Computed values

formula, symmetry, theory, interband contribution to ε2 at 3 eV, interband contribution to ε2 at 5 eV
USbSe, P4/nmm, r2SCAN+rVV10, 8.9, 12